Simulation summary

At the r²SCAN+rVV10 with HSE06 band edges level, a Si$_3$N$_4$(10$\bar{1}$0) (P31c)/AlN(11$\bar{2}$0) (P6$_3$mc) junction shows a valence band step from AlN to Si$_3$N$_4$ of 0.70 eV and a conduction band step from AlN to Si$_3$N$_4$ of 1.20 eV.

According to DFT (r2SCAN), the (0 0 1) surface plane of TbNiGa [Pnma, #62] (Ga termination above Ni) has an azimuthally averaged tensile surface stress of 1.1 N/m.

At the hybrid DFT (HSE06) level, the point defect F$_\text{O}$ in ilmenite-type zinc metagermanate [R$\bar{3}$, #148] shows a (0/+) CTL above the VBM of 4.40 eV and a (0/+) CTL below the CBM of 0.02 eV.

According to B3LYP, Cs$_2$PdSe$_8$ [I4$_1$/acd, #142] (on the r2SCAN+rVV10 structure) has a calculated energy gap of 2.4 eV.

At the r²SCAN+rVV10 level, Mg(BF$_4$)$_3$ [P6$_3$/m, #176] shows a G of 12.2 GPa, a modulus of elasticity of 31.5 GPa, a negative ratio of transverse to axial strain of 0.29, a ρ of 2.60 g cm⁻³, a K of 21.0 GPa and an A^U of 6.9.

According to r²SCAN+rVV10, Rb$_3$LiNp$_2$Se$_6$ [C2/m, #12] has an average volume per atom of 30 Å³/atom.

At the r²SCAN+U level, corkite (PbFe$_3$(PO$_4$)(SO$_4$)(OH)$_6$) shows an upper limit of the phonon spectrum of 3554 cm-1, a highest Γ-point LO phonon wavenumber of 3552 cm-1, an average phonon frequency ⟨ω⟩ of 721 cm-1, a Debye temperature from the mean phonon frequency of 1382 K, a largest phonon band gap of 2058 cm-1 and a zero-point energy (ZPE) of 134.0 meV atom⁻¹.

At the DFT (r2SCAN) level, Cs$_2$Zr(PO$_4$)$_2$ [P$\bar{3}$m1, #164] shows a calculated energy gap of 4.8 eV.

According to DFT (r2SCAN), the (11$\bar{2}$1) surface plane of LaPdTl [P$\bar{6}$2m, #189] (2 Pd termination above 2 La) has a work function Φ of 3.2 eV.

According to HISS, LaWN$_2$ [C2/m, #12] has an average volume per atom of 14 Å³/atom.

According to DFT-LDA, CuIn3P2Te2 [P-4m2] (remark: doubtful: the gap is so narrow that the bands may be crossed or inverted) has a calculated minimum direct band gap of 0.021 eV.

At the DFT (r2SCAN) level, Cr$_2$RuPt$_9$ [P4/mmm, #123] shows an average volume of chromium atoms by Bader partitioning of 9.5 Å^3, an average volume of ruthenium atoms by Bader partitioning of 13.2 Å^3 and an average volume of platinum atoms by Bader partitioning of 16.3 Å^3.

According to DFT (r2SCAN), Sn$_3$(P$_2$O$_7$)$_2$ [P2$_1$/c, #14] (at 600 K) has a frequency below which phonons contribute 50% of κ$_L$ in 100 nm grains of 38 cm-1 and a frequency below which phonons contribute 90% of κ$_L$ in 100 nm grains of 302 cm-1.

According to r²SCAN shifted to the HSE06 gap, RbSc5S8 [C2/m] has a refractive index in the long-wavelength limit of 2.44, a high-frequency dielectric constant of 5.97, an index of refraction n for 589 nm light of 2.63, a long-wavelength refractive-index anisotropy of 0.116, a 589 nm birefringence of 0.158 and a photon energy at which the direct absorption coefficient reaches 1 μm⁻¹ of 3.06 eV.

According to DFT (PBEsol), the (1 0 0) surface plane of Y$_2$RhNiAl [Imm2, #44] (8.2 Å film) has a surface energy σ of 1.6 J m-2.

According to r²SCAN+rVV10, Cu$_2$O(110) (Pn$\bar{3}$m) on a BaZrN$_2$(001) (P4/nmm) substrate has a work of separation of 2.18 J m-2, a shortest distance across the interface of 1.79 Å and an interfacial dipole energy of 2.14 eV.